First-principles data

With DFT-r2SCAN, we obtain for Cs2H6TeO6Cl2 (P21/c) an rms atomic displacement of cesium per Cartesian direction at 0 K of 0.052 Å, an rms atomic displacement of hydrogen per Cartesian direction at 0 K of 0.141 Å, an rms atomic displacement of tellurium per Cartesian direction at 0 K of 0.040 Å, an rms atomic displacement of chlorine per Cartesian direction at 0 K of 0.068 Å and an rms atomic displacement of oxygen per Cartesian direction at 0 K of 0.072 Å. With r2SCAN+U, we obtain for corkite (PbFe₃(PO₄)(SO₄)(OH)₆) an rms atomic displacement of lead per Cartesian direction at 0 K of 0.045 Å, an rms atomic displacement of iron per Cartesian direction at 0 K of 0.041 Å, an rms atomic displacement of hydrogen per Cartesian direction at 0 K of 0.128 Å, an rms atomic displacement of phosphorus per Cartesian direction at 0 K of 0.042 Å, an rms atomic displacement of sulfur per Cartesian direction at 0 K of 0.041 Å and an rms atomic displacement of oxygen per Cartesian direction at 0 K of 0.060 Å. With DFT-r2SCAN, we obtain for cubic NbFeRuGa (#216) an rms atomic displacement of niobium per Cartesian direction at 0 K of 0.032 Å, an rms atomic displacement of iron per Cartesian direction at 0 K of 0.038 Å, an rms atomic displacement of ruthenium per Cartesian direction at 0 K of 0.031 Å and an rms atomic displacement of gallium per Cartesian direction at 0 K of 0.037 Å.